SiC4 (space group R3m) | GFN1-xTB (tight binding) | unit-cell volume (hexagonal axes) 228.5 Å³ | number of atoms in the cell 30 | volume per atom 7.616 Å³
orthorhombic TiTaNi2Si2 (space group Amm2, No. 38) | GGA-PBEsol | unit-cell volume (12 atoms) 160.3 Å³
monoclinic HgCd5Se3Te3 (space group Pm, No. 6) | SevenNet-0 (machine-learned potential) | unit-cell volume (12 atoms) 399.1 Å³ | volume per atom 33.26 Å³
BaLa2Co (space group R3m) | r2SCAN meta-GGA | unit-cell volume (hexagonal axes) 447.5 Å³ | number of atoms in the cell 12
Ti7TaC4 (space group R3m) | r2SCAN+SOC | unit-cell volume (hexagonal axes, 36 atoms) 482.7 Å³
trigonal SnMn2F6 (space group P-31m, No. 162) | HSE06 hybrid DFT | unit-cell volume (Z = 1) 137.8 Å³
orthorhombic MgZn2O3 (space group Imm2, No. 44) | optB86b-vdW | unit-cell volume 144.3 Å³ | number of formula units Z 2
rock-salt tin arsenide | GGA-PBE | unit-cell volume 195.5 Å³ | number of atoms in the cell 8
tetragonal AgCu7 (space group P4/mmm, No. 123) | GFN1-xTB (tight binding) | unit-cell volume 117.1 Å³ | number of formula units Z 1
CsIBr2 (space group P63/mmc) | rev-vdW-DF2 | unit-cell volume (Z = 2) 487.9 Å³ | volume per atom 60.99 Å³
MoRu2Ni (space group P-6m2) | PET-OMat-S (machine-learned potential) | unit-cell volume (4 atoms) 54.62 Å³ | volume per atom 13.65 Å³
cubic TaNi3 (space group Pm-3n, No. 223) | r2SCAN meta-GGA | unit-cell volume (Z = 2) 97.93 Å³
trigonal CaInAl2As (space group P3m1, No. 156) | GGA-PBE | unit-cell volume 122.8 Å³ | number of atoms in the cell 5
monoclinic Sr2Y2O5 (space group C2/m, No. 12) | MACE-MPA-0 (machine-learned potential) | unit-cell volume 296.7 Å³ | number of atoms in the cell 18
monoclinic NaTiCl4 (space group P2_1/c, No. 14) | r2SCAN+U | unit-cell volume (Z = 2) 286.9 Å³
trigonal InSiS3 (space group P-31m, No. 162) | BEEF-vdW | unit-cell volume (Z = 2) 238.8 Å³
tetragonal Y4HfNi5 (space group P4/mmm, No. 123) | GGA-PBEsol | unit-cell volume (Z = 1) 178.7 Å³
rhombohedral RbBiSTe (space group R3m, No. 160) | GGA-PBEsol | unit-cell volume (hexagonal axes, Z = 3) 390.8 Å³
tetragonal Cs3MoO5 (space group I4/mmm, No. 139) | r2SCAN meta-GGA | unit-cell volume 934.9 Å³ | number of atoms in the cell 36
CrSi2 (space group P6422) | TPSS | unit-cell volume 104.3 Å³ | number of formula units Z 3 | volume per atom 11.59 Å³
cubic Ti2NbSn (space group Fm-3m, No. 225) | r2SCAN meta-GGA | unit-cell volume (Z = 4) 285.0 Å³
Cu2Cr3F21 (space group P-1) | r2SCAN+U+rVV10 | unit-cell volume 685.4 Å³ | number of formula units Z 2 | volume per atom 13.18 Å³
Li2CuP (space group P63/mmc) | HSE06 hybrid DFT | unit-cell volume 108.1 Å³ | number of atoms in the cell 8 | volume per atom 13.51 Å³
La2NiSn3 (space group Pmm2) | HSEsol | unit-cell volume (6 atoms) 156.1 Å³